DFT results

compound, symmetry, system, theory, remark, result
orthorhombic Ca3PbH2, Cmcm, positive charge carriers (holes), HSE06 + SOC, -, peak τ-scaled power factor σS²/τ at 300 K under the constraint abs(S) ≥ 100 μV K⁻¹ 3.5 ×10¹⁰ W/(m K² s); peak τ-scaled power factor σS²/τ at 600 K under the constraint abs(S) ≥ 100 μV K⁻¹ 8.7 ×10¹⁰ W/(m K² s)
tetragonal ordered Mg0.8Cd0.2S, I-4m2, conduction electrons, r²SCAN + SOC, -, maximum S²σ/τ at 300 K 2.2 ×10¹⁰ W/(m K² s); maximum S²σ/τ at 600 K 5.6 ×10¹⁰ W/(m K² s); maximum S²σ/τ at 900 K 9.0 ×10¹⁰ W/(m K² s)
Ba3Ga2O6, I4/mmm, holes, HSE06 + SOC, -, maximum S²σ/τ at 300 K 10 ×10¹⁰ W/(m K² s); maximum S²σ/τ at 600 K 31 ×10¹⁰ W/(m K² s); maximum S²σ/τ at 900 K 52 ×10¹⁰ W/(m K² s)
tetragonal Zr2TiO6, P42/mnm, conduction electrons, HSE06 + SOC, -, maximum S²σ/τ at 300 K 29 ×10¹⁰ W/(m K² s); maximum S²σ/τ at 600 K 44 ×10¹⁰ W/(m K² s); maximum S²σ/τ at 900 K 44 ×10¹⁰ W/(m K² s)
tetragonal CuGa3As2Te2, P-4m2, conduction electrons, r²SCAN + SOC, "The undoped crystal's own electrons and holes change the coefficient by 10 μV/K or more up to 10¹⁸ per cm³ at 600 K and up to 10¹⁹ at 900 K, and the second set's often at heavier doping and lower temperature too. Those values hang on the gap, and on giving electrons and holes the same relaxation time. r2SCAN usually makes a gap too narrow. HSE06 gives these bands a gap of 0.80 eV", peak τ-scaled power factor σS²/τ at 300 K under the constraint abs(S) ≥ 100 μV K⁻¹ 4.2 ×10¹⁰ W/(m K² s); peak τ-scaled power factor σS²/τ at 600 K under the constraint abs(S) ≥ 100 μV K⁻¹ 16 ×10¹⁰ W/(m K² s); peak τ-scaled power factor σS²/τ at 900 K under the constraint abs(S) ≥ 100 μV K⁻¹ 47 ×10¹⁰ W/(m K² s)
orthorhombic K2YF5, Pnma, conduction electrons, r²SCAN + SOC, -, maximum S²σ/τ at 300 K 3.1 ×10¹⁰ W/(m K² s); maximum S²σ/τ at 600 K 8.8 ×10¹⁰ W/(m K² s); maximum S²σ/τ at 900 K 15 ×10¹⁰ W/(m K² s)
tetragonal InPS4, I-4, positive charge carriers (holes), r²SCAN + SOC, -, peak τ-scaled power factor σS²/τ at 300 K under the constraint abs(S) ≥ 100 μV K⁻¹ 8.2 ×10¹⁰ W/(m K² s)
monoclinic C5H4Cl2Cu3N3, P21/m, positive charge carriers (holes), HSE06 + SOC, "The holes are so heavy that they may hop rather than move in bands, which the calculation assumes", maximum S²σ/τ at 300 K 8.7 ×10¹⁰ W/(m K² s); maximum S²σ/τ at 600 K 6.8 ×10¹⁰ W/(m K² s); maximum S²σ/τ at 900 K 5.5 ×10¹⁰ W/(m K² s)
Ca6AlN5, P63/mcm, electrons, HSE06 + SOC, -, maximum S²σ/τ at 300 K 2.5 ×10¹⁰ W/(m K² s); maximum S²σ/τ at 600 K 7.1 ×10¹⁰ W/(m K² s); maximum S²σ/τ at 900 K 13 ×10¹⁰ W/(m K² s)
monoclinic Sr2AgAuO4, C2/m, conduction electrons, HSE06 + SOC, -, maximum S²σ/τ at 300 K 14 ×10¹⁰ W/(m K² s); maximum S²σ/τ at 600 K 36 ×10¹⁰ W/(m K² s); maximum S²σ/τ at 900 K 59 ×10¹⁰ W/(m K² s)
triclinic C16H20FeN14S2, P-1, conduction electrons, HSE06 + SOC, "The electrons are so heavy that they may hop rather than move in bands, which the calculation assumes", maximum S²σ/τ at 300 K 2.3 ×10¹⁰ W/(m K² s); maximum S²σ/τ at 600 K 1.9 ×10¹⁰ W/(m K² s); maximum S²σ/τ at 900 K 2.0 ×10¹⁰ W/(m K² s)
trigonal BiTeI, P3m1, conduction electrons, HSE06 + SOC, -, maximum S²σ/τ at 300 K 2.7 ×10¹⁰ W/(m K² s); maximum S²σ/τ at 600 K 8.1 ×10¹⁰ W/(m K² s); maximum S²σ/τ at 900 K 15 ×10¹⁰ W/(m K² s)